Computed values

r2SCAN predicts that Sr2Sb2O7 [Imma] has a heat of formation of -2.3 eV atom⁻¹.

r2SCAN+rVV10 predicts that AsGeTe3Tl [P21/m] has a heat of formation of -0.1 eV atom⁻¹.

r2SCAN predicts that CaLa4N2O14Th [P-1] has a heat of formation of -2.7 eV atom⁻¹.

optB88-vdW gives TaWTi2Si4 [Pmm2] (remark: doubtful: it includes the strain energy of another functional's geometry) a heat of formation of -0.2 eV atom⁻¹.